DFT results

When Mg2PoTe (Pna21) is calculated with r2SCAN+rVV10, the D_calc is 4.59 g/cm3, the energy above the lowest-energy combination of other phases is 1 meV atom⁻¹ and the cohesion energy is 3.02 eV atom⁻¹.

When Sr2NiIrO6 (No. 12) is calculated with r2SCAN+U, the D_calc is 7.12 g/cm3 and the energy above the lowest-energy combination of other phases is -39 meV atom⁻¹.

We ran DFT-r2SCAN on KSbSe2 (No. 15) and found that its D_calc is 3.95 g/cm3, its energy above the lowest-energy combination of other phases is -22 meV atom⁻¹ and its cohesion energy is 2.94 eV atom⁻¹.

When L12 MgAg3 (-0.8% biaxial strain in the (001) plane) is calculated with DFT-PBEsol, the D_calc is 8.548 g/cm3, the mean nearest-neighbour distance is 2.861 angstrom, the shortest Ag–neighbor distance in the first coordination shell is 2.861 angstrom, the longest Ag–X distance (X = first-shell neighbor) is 2.890 angstrom and the (001) out-of-plane strain is 1.232 %.

We ran DFT-r2SCAN on YPt3Si2 (No. 191) and found that its D_calc is 11.99 g/cm3, its cohesion energy is 6.00 eV atom⁻¹ and its total DOS at the Fermi energy is 0.59 per eV per atom.

We ran DFT-r2SCAN on La2LuSi2 (No. 127) and found that its D_calc is 6.42 g/cm3, its energy above the lowest-energy combination of other phases is -6 meV atom⁻¹, its cohesion energy is 5.06 eV atom⁻¹ and its total DOS at the Fermi energy is 0.72 per eV per atom.

When MgZn3O4 (Cm) is calculated with DFT-r2SCAN, the D_calc is 5.00 g/cm3, the energy above the lowest-energy combination of other phases is 25 meV atom⁻¹ and the cohesion energy is 4.13 eV atom⁻¹.

We ran DFT-PBEsol on LiAgIn2S4 (I-4) and found that its D_calc is 4.242 g/cm3, its mean nearest-neighbour distance is 2.445 angstrom, its a-axis lattice constant is 5.745 angstrom, its lattice parameter c is 11.21 angstrom and its avg. NN distance at the S site (4 neighbors) is 2.468 angstrom.